Computed values

Within DFT-PBE, CaEuO$_{2}$ in No. 166 is found to have a magnetic moment per formula unit of 0.00 μB.
KScO2 in R-3m was studied in DFT-r2SCAN, where its magnetic moment per formula unit equals 0.00 μB.
MnGeF$_{8}$ in No. 44 was studied in DFT-r2SCAN, where its magnetic moment per formula unit equals 0.00 μB.
SrZn2P2 in P-3m1 was studied in r²SCAN+rVV10, where its magnetic moment per formula unit equals 0.00 μB.
Fe$_{3}$Pd in No. 225 was studied in DFT-r2SCAN, where its magnetic moment per formula unit equals 9.22 μB.
KFe$_{2}$F$_{6}$ in No. 65 was studied in DFT-r2SCAN, where its magnetic moment per formula unit equals 0.00 μB.
Within DFT-r2SCAN, ZrGeAs in P4/nmm is found to have a magnetic moment per formula unit of 0.00 μB.
V$_{2}$CSb in No. 166 was studied in DFT-r2SCAN, where its magnetic moment per formula unit equals 0.00 μB.